First-principles data

## MoCo5 [P-62m]
r2SCAN + spin-orbit coupling results
magnetic anisotropy energy density: 1.73 MJ/m³
magnetocrystalline anisotropy energy: 0.15 meV per magnetic atom
μ₀H_K: 3.8 T
magnetic hardness parameter κ: 1.30
theoretical (BH)_max: 256 kJ/m³
spin contribution to the magnetization: 1.14 T

## ScMnCu4In2 [P4/mmm]
r2SCAN + spin-orbit coupling results
magnetic anisotropy energy density: -0.10 MJ/m³
magnetocrystalline anisotropy energy: -0.077 meV per magnetic atom
spin contribution to the magnetization: 0.38 T

## MnCrAsO6 [P42nm]
r2SCAN + spin-orbit coupling results
magnetic anisotropy energy density: -0.24 MJ/m³

## MnMoF6 [P-1]
r2SCAN + spin-orbit coupling results
magnetic anisotropy energy density: 0.42 MJ/m³
magnetocrystalline anisotropy energy: 0.15 meV per magnetic atom

## Fe5Co3 [I4/mmm]
r2SCAN + spin-orbit coupling results
magnetic anisotropy energy density: -0.18 MJ/m³
magnetocrystalline anisotropy energy: -0.013 meV per magnetic atom
spin contribution to the magnetization: 2.44 T

## V4SiSb2 [I4/mcm]
r2SCAN + spin-orbit coupling results
magnetic anisotropy energy density: -1.65 MJ/m³
magnetocrystalline anisotropy energy: -0.31 meV per magnetic atom

## FeIrGa [P-62m]
r2SCAN + spin-orbit coupling results
magnetic anisotropy energy density: 5.40 MJ/m³
magnetocrystalline anisotropy energy: 1.4 meV per magnetic atom
μ₀H_K: 14 T
magnetic hardness parameter κ: 2.74
theoretical (BH)_max: 180 kJ/m³
spin contribution to the magnetization: 0.95 T

## Mg2Co2Ge [P4/mbm]
r2SCAN + spin-orbit coupling results
magnetic anisotropy energy density: 0.51 MJ/m³
magnetocrystalline anisotropy energy: 0.12 meV per magnetic atom